Calculated properties

Q: What does r²SCAN+rVV10 give for Ca2BeGeSiO7 (#4)?
A: The ρ_calc is 3.57 g cm⁻³, the energy relative to the most stable decomposition products is 6 meV per atom and the atomisation energy per atom is 6.07 eV atom⁻¹.

Task: estimate the optPBE-vdW result for Sc2NS(11-20) surface (#194) (8.3 Å thick film).
Answer: theoretical bandgap 0.0 eV

Task: estimate the r2SCAN meta-GGA result for CaNiPtGe2 (#119).
Answer: ρλ figure of merit along the worst transport axis 13.2 ×10⁻¹⁶ Ω m²

Q: What does r²SCAN with spin–orbit coupling give for C7H8BNO2 (#19)?
A: The magnitude of the valence-band spin splitting is 0.00 meV and the SOC-induced conduction-band spin splitting is 0.00 meV.

Q: What does r2SCAN meta-GGA give for CoSn8 (#189)?
A: The unscreened plasma energy of the conduction electrons is 5.08 eV, the smallest principal value of unscreened ħω_p is 4.38 eV, the position of the lowest plasmon resonance is 14.14 eV, the Q_LSP (−ε′/ε″) at 633 nm is 0.59, the solar absorptance α_s (opaque) is 25 % and the luminous transmittance of a 10 nm thick film is 10 %.

Q: What does r²SCAN with spin–orbit coupling give for hole carriers in NH4AgMoS4 (#82) (remark: The undoped crystal's own electrons and holes change the coefficient by 10 μV/K or more up to 10¹⁸ per cm³ at 900 K, and the second set's often at heavier doping and lower temperature too. Those values hang on the gap, and on giving electrons and holes the same relaxation time. r2SCAN usually makes a gap too narrow. HSE06 gives these bands a gap of 2.02 eV)?
A: The maximum power factor per unit relaxation time (PF/τ) at 300 K is 24 ×10¹⁰ W/(m K² s), the maximum power factor per unit relaxation time (PF/τ) at 600 K is 39 ×10¹⁰ W/(m K² s) and the maximum power factor per unit relaxation time (PF/τ) at 900 K is 53 ×10¹⁰ W/(m K² s).

Task: estimate the r²SCAN+rVV10 result for SrCaNiZn (#160).
Answer: cell volume per atom 28 Å³/atom

Task: estimate the DFT (PBEsol) result for a neutral oxygen vacancy (next to 4 Cd and 1 Sn) in Cd4HfSnO8 (#10) (28-atom supercell, referenced to the pure elements).
Answer: formation energy E_f 3.5 eV

Task: estimate the r2SCAN meta-GGA result for Sc2Zr3Zn2 (#160).
Answer: intensity reflection coefficient at 450 nm 56 %, intensity reflection coefficient at 550 nm 61 %, intensity reflection coefficient at 633 nm 58 % and intensity reflection coefficient at 650 nm 58 %

Task: estimate the r2SCAN meta-GGA result for Cs2KNa2ReO6 (#12).
Answer: nearest-neighbour Re–O distance 1.89 Å, nearest-neighbour Na–O distance 2.24 Å, nearest-neighbour K–O distance 2.68 Å and nearest-neighbour Cs–O distance 2.94 Å

Task: estimate the r2SCAN meta-GGA result for the 119Sn Mössbauer resonance in Mg2IrSn (#194).
Answer: isomer shift at Sn nuclei (CaSnO3 or SnO2 standard) 1.62 mm/s, quadrupolar splitting for Sn -2.39 mm/s, Sn-site V_zz 28.9 ×10²¹ V/m² and quadrupole asymmetry parameter for tin 0.00

Q: What does DFT (PBEsol) give for Cu4SO3 (#121)?
A: The ΔH_f is -0.4 eV atom⁻¹.

Q: What does r2SCAN meta-GGA give for Ca3ZnAl3Si2 (#189)?
A: The ΔH_f is -0.4 eV atom⁻¹.

Q: What does r2SCAN meta-GGA give for Er3CrS6 (#58) (temp. 300 K)?
A: The frequency at 50% cumulative lattice thermal conductivity for 100 nm grains is 71 cm-1 and the frequency at 90% cumulative lattice thermal conductivity for 100 nm grains is 163 cm-1.

Task: estimate the r2SCAN meta-GGA result for ZrPd6Si4 (#187).
Answer: orbital-resolved DOS at E_F for Zr 4d (eV⁻¹ per Zr atom) 1.58, orbital-resolved DOS at E_F for Pd 4d (eV⁻¹ per Pd atom) 0.28 and orbital-resolved DOS at E_F for Si 3p (eV⁻¹ per Si atom) 0.37

Q: What does r²SCAN+rVV10 give for Ag2GeTe2Se (Cmc21)?
A: The ΔH_f is -0.1 eV atom⁻¹.